DFT results

Within GGA-PBEsol, RuMnLaP2 in F222 is found to have a unit cell volume (Z = 12) of 970.9 Å³.
Within vdW-DF3-opt1, Pb4F4I3Br in I4mm is found to have a volume of the conventional unit cell (Z = 2) of 600.2 Å³ and a volume per atom of 25.01 Å³.
VTeSe in P2/m was studied in rVV10, where its cell volume V equals 142.2 Å³ and its number of formula units Z equals 2.
RaBaZrPoO6 in R3 was studied in HSE06, where its cell volume V (hexagonal axes, 30 atoms) equals 480.3 Å³ and its volume per atom equals 16.01 Å³.
Within r²SCAN, beta-brass (CuZn) in Pm-3m is found to have a cell volume of 24.90 Å³, a number of atoms in the cell of 2 and a volume per atom of 12.45 Å³.
SnNi2La2 in P4/mbm was studied in GGA-PBEsol, where its volume of the conventional unit cell equals 214.9 Å³, its number of atoms in the cell equals 10 and its volume per atom equals 21.49 Å³.
Within r2SCAN+U+rVV10, Mn5HgCl12 in C2/m is found to have a unit cell volume (36 atoms) of 838.4 Å³.
Y2S3 (yttrium sulfide) in R-3c was studied in r2SCAN+rVV10, where its unit cell volume (hexagonal axes, Z = 6) equals 754.5 Å³.
RhCo in Cmcm was studied in GGA-PBEsol (remark: not the ground state), where its cell volume (8 atoms) equals 97.39 Å³.
Within r2SCAN+rVV10, Ni3KSi6 in P-3m1 is found to have a conventional cell volume (10 atoms) of 157.5 Å³ and a volume per atom of 15.75 Å³.
Within r²SCAN, PdTiAs in P-62m is found to have a unit-cell volume (Z = 3) of 142.3 Å³.
Be3Fe2B in R-3m was studied in r²SCAN, where its cell volume (hexagonal axes, Z = 3) equals 145.4 Å³.
RbHgFe2Br8 in P-1 was studied in r2SCAN+U+rVV10, where its unit cell volume equals 1603 Å³ and its number of formula units Z equals 4.
Au3Sb2Sn in Cmmm was studied in PET-OMat-S (machine-learned potential), where its unit cell volume equals 282.1 Å³ and its number of formula units Z equals 2.
ZnY2Sb in Amm2 was studied in PET-OMAD-S (machine-learned potential), where its unit cell volume (Z = 2) equals 196.5 Å³.
Within r²SCAN, Pd4NiScH4 in Cmmm is found to have a unit cell volume of 199.0 Å³ and a number of atoms in the cell of 20.
Ta2FeBa3O9 in P-3m1 was studied in r²SCAN, where its cell volume V (15 atoms) equals 207.2 Å³.
Within PET-OMat-S (machine-learned potential), NbCr2Ga in Ama2 is found to have a unit-cell volume (16 atoms) of 224.7 Å³.
Mn3LaSi2 in C2/m was studied in r²SCAN, where its unit cell volume (Z = 4) equals 433.2 Å³.
In2Pd3Mn in Cmmm was studied in r²SCAN, where its unit cell volume (24 atoms) equals 399.6 Å³ and its volume per atom equals 16.65 Å³.
Within r²SCAN, RuZrSi in F-43m is found to have a cell volume of 220.1 Å³ and a number of formula units Z of 4.
Within r²SCAN, Ni8NbTa3 in P3m1 is found to have a conventional cell volume of 151.6 Å³ and a number of formula units Z of 1.
SnSi3 in P-4m2 was studied in GFN1-xTB (tight binding), where its volume of the conventional unit cell equals 96.38 Å³ and its number of formula units Z equals 1.
zinc-blende mercury selenide was studied in MACE-MPA-0 (machine-learned potential), where its unit cell volume equals 248.9 Å³ and its number of atoms in the cell equals 8.